{"compound": "HfZrSe4", "space_group": "P-4m2", "method": "DFT-LDA", "unit cell volume [Å³]": 135.3, "number of formula units Z": 1, "volume per atom [Å³]": 22.55}
{"compound": "ZrNi2Si2", "space_group": "I4/mmm", "method": "DFT (r2SCAN)", "volume of the conventional unit cell (10 atoms) [Å³]": 135.6}